Calculated properties

formula; space group; system; functional; remark; result; expt.
B20 OsSi; -; using the r²SCAN-relaxed structure; HISS; -; theoretical band gap E_g 1.44 eV; band gap 0.34 eV (cubic FeSi type, 300 K)
Ti2NbPd; Fm-3m; -; r²SCAN; -; B_0 156 GPa; -
orthorhombic HfZr2TiN4; Pmmm; -; BEEF-vdW; -; mean atomic volume 11.5 Å³ per atom; -
orthorhombic YSc2Ni4Si4; Immm; -; r²SCAN; -; "imaginary part of the interband dielectric function at 0.5 eV 24; imaginary part of the interband dielectric function at 0.75 eV 17; imaginary part of the interband dielectric function at 1 eV 16; imaginary part of the interband dielectric function at 1.25 eV 24; imaginary part of the interband dielectric function at 1.5 eV 20; imaginary part of the interband dielectric function at 2 eV 19"; -
hexagonal PbSe; P6_3mc; -; HSE06 with spin–orbit coupling; -; "Seebeck coefficient at zero doping and T = 300 K 60 uV/K; Seebeck coefficient at zero doping and T = 600 K -18 uV/K; Seebeck coefficient at zero doping and T = 900 K -37 uV/K"; -
rhombohedral Ba7LaRh3; R3m; -; r2SCAN+rVV10; -; "nearest-neighbour La–Rh distance 2.72 Å; nearest-neighbour Ba–Rh distance 3.06 Å"; -
tetragonal InGa2TiP4; P-42m; -; HSE06; doubtful: it includes the strain energy of another functional's geometry; formation energy per atom -0.45 eV atom⁻¹; -
cubic TaMn4Ir; F-43m; -; r²SCAN; -; mean atomic volume 13.6 Å³ per atom; -
orthorhombic Ba4Ga2Bi3P3; Ama2; -; r2SCAN+rVV10; -; mean atomic volume 31.7 Å³ per atom; -
cubic Na3SbO3; I-43m; point defect H_i, growth conditions giving the lowest defect formation energy; r2SCAN with HSE06 band edges; -; "E_form at the VBM (q = +1) -0.50 eV; E_form at the VBM (q = 0) 1.70 eV; E_form at the VBM (q = -1) 4.00 eV"; -
orthorhombic ZnAlVO4; Imma; -; r2SCAN+U and HSE06; -; "centre of the most intense infrared absorption band 484 cm-1; intensity of the strongest IR band 1017 km/mol; sum of IR intensities 5074 km/mol; highest infrared-active longitudinal optical mode frequency 769 cm-1"; -
orthorhombic ZrTi2Ge; Cmcm; -; r²SCAN; -; net magnetic moment μ 0.00 Bohr magnetons per atom; -
tetragonal Mg2Ga4Al; I4/mmm; -; r²SCAN; -; "wavelength of the dip in reflectivity 700 nm; reflectance R(λ_dip) 62 %"; -
rhombohedral Ca2YNpO6; R3; -; r2SCAN shifted to the HSE06 gap; -; "threshold energy for direct absorption of 1 per micrometer 3.25 eV; theoretical offset of the absorption onset above the band gap 0.09 eV; threshold energy for direct absorption of 10 per micrometer 5.43 eV; direct optical absorption coefficient α at λ = 589 nm 0.00 per μm; limiting efficiency of a 0.5-micrometre-thick solar cell based on the direct absorption spectrum 1.9 %"; -
Ta5Ge3; I4/mcm; -; r2SCAN+D4; -; formation energy per atom -0.43 eV atom⁻¹; -
orthorhombic InTe3; Cmcm; -; r2SCAN+rVV10; -; "optical dielectric constant (real part, 633 nm) -8.5; imaginary part of the relative permittivity at 633 nm 22"; -